Simulation summary

Crystal	Symmetry	Case	Functional	Remark	Result
pyrochlore La2Hf2O7	Fd-3m, cubic	lanthanum-site zirconium (ZrLa), growth conditions giving the lowest defect formation energy	r2SCAN with HSE06 band edges	-	energy of defect formation with the Fermi level at the gap centre -0.44 eV
Pt2LiB	P-3m1	-	DFT (PBEsol)	-	electronic density of states near the Fermi level (within about 0.2 eV) 0.282 states/eV per atom; ⟨vF⟩ 5.590 10⁵ m/s; free-carrier plasma energy averaged over all directions 4.883 eV; basal-plane Drude plasma energy ħω_p 5.278 eV; unscreened plasma frequency along c 3.978 eV; ρ × λ (directional average) 16.50 10⁻¹⁶ Ω m²
MgFe3O(PO4)3	P21/m	-	r2SCAN+U shifted to the HSE06 gap	-	n(589 nm) at 22° from c 1.84; refractive index along the b axis at 589 nm 1.89; refractive index for 589 nm light polarised at an angle of 33° to the a-axis 1.90
Sm2Ru5Ga9	I4/mmm, tetragonal	-	r2SCAN meta-GGA	-	enthalpy of formation -0.56 eV per atom
Fm-3m Al(100) on I-43d Th3P4(100)	-	-	r2SCAN+rVV10	-	d_min (film–substrate) 2.48 Å; interface dipole 1.18 eV
MgPd2Sb	Fm-3m	-	DFT (PBEsol)	without LO-TO splitting	top zone-centre optical mode 235 cm-1
Lu2(CN2)3	R32, rhombohedral	-	r2SCAN meta-GGA	-	hole effective mass mh* in the (001) plane 2.9 m_e; effective hole mass along the crystallographic c axis 0.51 m_e
MgSnAsP(102) surface	I212121, orthorhombic	-	r2SCAN+rVV10	-	surface ionization energy 5.37 eV